Task: estimate the r2SCAN result for Ba2InSn6 [P-3m1].
Answer: colour parameter L* 82, CIE a* 0.00, b* (CIELAB color) 1 and C* 1

Q: What does r2SCAN give for a (10-17)-oriented surface of NaInS2 [R-3m]?
A: The γ_surf is 0.4 J m-2.

Q: What does r2SCAN with HSE06 band edges give for HfRh3 on top of InAlAs2(001) (remark: this method failed its lab check)?
A: The barrier height ΦBn is 0.75 eV and the barrier height ΦBp is 0.61 eV.

Task: estimate the r2SCAN+SOC result for Mg2Si [Fm-3m] (remark: The undoped crystal's own electrons and holes change the coefficient by 10 μV/K or more up to 10¹⁹ per cm³ at 600 K and up to 10¹⁹ at 900 K, and the second set's often at heavier doping and lower temperature too. Those values, of which some even have their sign reversed, hang on the gap, and on giving electrons and holes the same relaxation time. r2SCAN usually makes a gap too narrow. HSE06 gives these bands a gap of 0.55 eV).
Answer: intrinsic carrier concentration at 300 K 5.4e+15 cm^-3, intrinsic carrier concentration at 600 K 1.1e+18 cm^-3 and intrinsic carrier concentration at 900 K 9e+18 cm^-3

Task: estimate the vdW-DF3-opt1 result for Zn2NH [R-3m].
Answer: lowest q = 0 optical phonon frequency ν_opt (minus sign if imaginary) -580.7 cm^-1

Q: What does r2SCAN give for Ba6Pd2Zn [P-31m]?
A: The elastic modulus c11 is 27.4 GPa, the elastic modulus c12 is 11.8 GPa, the elastic modulus c13 is 10.3 GPa, the elastic modulus c33 is 25.9 GPa, the elastic modulus c44 is 7.7 GPa and the elastic modulus c15 is -1.0 GPa.

Q: What does r2SCAN+SOC give for ZrMnZn17 [R3m]?
A: The orbital moment per Zr atom (M ∥ c) is -0.003 μB and the mL(Zr) with spins along the a direction is -0.002 μB.

Task: estimate the r2SCAN result for distorted perovskite calcium hafnium sulfide (T = 600 K).
Answer: wavenumber below which modes carry 50% of the heat in a polycrystal with 100 nm grains 49 cm^-1 and wavenumber below which modes carry 90% of the heat in a polycrystal with 100 nm grains 148 cm^-1

Task: estimate the PBEsol result for K2CuIrH6 [P-3m1] (remark: without LO-TO splitting).
Answer: highest-frequency Γ mode without LO–TO splitting 1955 cm^-1

Q: What does r2SCAN give for In3Ga8 [Immm]?
A: The bare plasma frequency ωpl is 6.71 eV, the root-mean-square Fermi velocity is 10.1 ×10⁵ m/s, the bulk resistivity × electron mean free path is 11.5 ×10⁻¹⁶ Ω m², the minimum unscreened plasma frequency is 5.51 eV, the largest principal plasma frequency is 7.28 eV and the figure of merit ρλ along the optimal transport axis is 10.0 ×10⁻¹⁶ Ω m².

Q: What does r2SCAN give for CuPSe [Pnma] (remark: metallic, and in good metals electrons carry most of the heat; the lattice part leaves out scattering by electrons, so may be too high)?
A: The lowest q = 0 optical phonon frequency ν_opt (minus sign if imaginary) is 45.70 cm^-1, the Tr(κL)/3 at 300 K is 6.652 W/(m·K) and the lattice thermal conductivity (κxx + κyy + κzz)/3 at 300 K with one isotope per element is 6.737 W/(m·K).

Task: estimate the r2SCAN+rVV10 result for Hg3HfSe2Cl6 [P-3m1].
Answer: mercury 5d occupation number per atom 9.9, mean energy of the filled mercury 5d states measured from the valence band edge -5.34 eV, hafnium 5d occupation number per atom 2.4, selenium 4p occupation number per atom 4.6, mean energy of the filled selenium 4p states measured from the valence band edge -1.61 eV and chlorine 3p occupation number per atom 5.5

Task: estimate the r2SCAN result for a (110)-oriented surface of Tm2Ni2Sn [P4/mbm] (terminated by Tm over 2 Sn).
Answer: work function Φ 3.4 eV

Task: estimate the r2SCAN result for VOsSi [Pnma].
Answer: net spin moment 0.0 μB per atom

Q: What does r2SCAN+rVV10 give for Cs2AgHCl6 [P42/mnm]?
A: The average Bader charge of Cs is 0.88 e, the average Bader charge of Ag is 0.89 e, the average Bader charge of H is 0.42 e and the average Bader charge of Cl is -0.51 e.

Task: estimate the r2SCAN+rVV10 result for WMo3Te6Se2 [P3m1].
Answer: tungsten 5d occupation number per atom 5.2, mean energy of the filled tungsten 5d states measured from the valence band edge -2.42 eV, molybdenum 4d occupation number per atom 5.4, mean energy of the filled molybdenum 4d states measured from the valence band edge -2.63 eV, tellurium 5s occupation number per atom 1.8 and mean energy of the filled tellurium 5s states measured from the valence band edge -11.37 eV